First-principles data

* CuLu (Cmcm): r²SCAN net magnetic moment 0.00 μB per atom
* Br2Ga2I4Zr (C2/m): r²SCAN+rVV10 energy above hull 77 meV/atom, cohesive energy 3.14 eV/atom, density 4.48 g/cm³, formation energy with spin-orbit coupling -0.813 eV/atom
* Ca2Mg3Y (P4/mmm): r²SCAN calculated band gap 0.00 eV
* C2H10MgN8O4 (P21/c): r²SCAN+rVV10 shifted to the HSE06 gap refractive index at long wavelengths 1.62, electronic permittivity 2.64, refractive index at 589 nm 1.64, birefringence at long wavelengths 0.252, birefringence at 589 nm 0.266, Abbe number 50
* CrCs4S4 (P42/nmc): r²SCAN+rVV10 largest spin moment within a sphere 1.82 μB
* Ca2Ge3Pt (P6/mmm): r²SCAN resistivity times mean free path along worst axis 41.4 ×10⁻¹⁶ Ω m²
* Ag5Au6Bi (Immm): r²SCAN absorption of a small sphere in water (400 to 700 nm) 22 μm²/μm³, absorption of a small sphere in water (700 to 1350 nm) 2.5 μm²/μm³
* monoclinic Br4C (C2/c), at 2 GPa: r²SCAN+rVV10 calculated band gap 2.79 eV
* Ba6S5Te (C2/m), +4.5% shear strain between [001] and [010]: r²SCAN lowest optical phonon at the zone centre (negative if imaginary) 60.09 cm⁻¹, mean electronic relative permittivity 4.581, long-wavelength refractive index (mean over directions) 2.140
* In2Ge2O7 (Fd-3m), Al on Ge's site, in the growth that favours it most: r²SCAN with HSE06 band edges (remark: further charges may be stable) formation energy with Fermi level in mid gap 1.22 eV
* Ra2AmWO6 (Fm-3m): r²SCAN+U reflectance (450 nm) 10 %, reflectance (550 nm) 5 %, reflectance (633 nm) 1 %, reflectance (650 nm) 0.0 %
* filled beta-Mn-type Mo3NPd2, (110) surface, terminated by 2 Mo, with 2 Pd beneath: r²SCAN tensile surface stress averaged over directions 1.7 N/m
* CaF6Rb2Zn (Fm-3m): PET-MAD-S 1.6 (machine-learned potential) (remark: without LO-TO splitting) highest zone-center phonon frequency 492 cm⁻¹
* Br4OW (I4): r²SCAN+rVV10 electrons per atom (filled shells, W 5d) 3.7, band centre from the valence band top (filled shells, W 5d) -3.85 eV, electrons per atom (filled shells, O 2p) 4.7, band centre from the valence band top (filled shells, O 2p) -4.51 eV, electrons per atom (filled shells, Br 4p) 5.2, band centre from the valence band top (filled shells, Br 4p) -1.60 eV
* BrLaO4W (C2/m): r²SCAN mean electron effective mass 1.80 electron masses
* BaCs2Sb2Sr (Pccm), 1 + 1 superlattice: mBJ hole mass (harmonic mean over directions) 1.372 m_e